DFT results

According to PBEsol, KLu2FeSe6 (No. 148) has a mean atomic volume of 26.0 Å^3/atom.
At the r²SCAN level, PdSe2 (C2/c) shows a bulk modulus of 54 GPa.
According to r²SCAN, the (021) face of Zr7Pt10 (No. 64) has a surface energy γ of 1.89 J/m².
According to HSE06, K2CeTbTe4 (No. 10) (remark: 4f levels left out) has a theoretical energy gap of 2.04 eV.
According to r2SCAN+rVV10, CuPS (No. 144) has an energy above the convex hull of competing phases of 19 meV atom⁻¹.
According to HSE06, FrLa(SeO4)2 (P-3) has a theoretical energy gap of 6.15 eV.
At the r²SCAN level, a vacancy on the carbon sublattice adjacent to a vacancy on the carbon sublattice in 4H-SiC shows a complex binding energy (V_C (q = -1) + V_C (q = -1) ⇌ (V_C–V_C) (q = -2), energy released on pairing) of 1.85 eV.
At the r2SCAN+SOC level, LaCu2GaGe (P4/nmm) shows an average DOS within approximately ±0.4 eV of the Fermi level of 0.404 states/eV per atom.